Calculations on tetragonal SrPdAl₃ (I4mm) (+1.12% shear strain between [001] and [110]) with PET-OMat-S (machine-learned potential) yield a lowest ω_opt(Γ) (< 0 if imaginary) of 101.7 cm-1.
With PET-OMAD-S (machine-learned potential), we obtain for Pb3SnSeTe3 (P4/mmm) a lowest ω_opt(Γ) (< 0 if imaginary) of -27.28 cm-1.
Calculations on orthorhombic gallia (Pbcn) (-2% uniaxial strain along [001]) with MACE-MPA-0 (machine-learned potential) yield a lowest ω_opt(Γ) (< 0 if imaginary) of 135.0 cm-1.
With PET-OMAD-S (machine-learned potential), we obtain for rhombohedral Sc₃InGaN₅ (R3m) a lowest ω_opt(Γ) (< 0 if imaginary) of 85.28 cm-1, a mean phonon thermal conductivity κ_ph at a temperature of 300 K of 7.066 W/(m K), a lattice thermal conductivity κ_⊥ (normal to c) at 300 K of 8.267 W/(m K), a c-axis phonon thermal conductivity κ_ph at T = 300 K of 4.663 W/(m K) and a directionally averaged lattice thermal conductivity at 300 K without isotope scattering of 7.088 W/(m K).